{"formula": "RbAgRuF₆ (rubidium silver ruthenium fluoride)", "sg": "P312", "xc": "HSE06", "calculated band-gap energy [eV]": 2.39}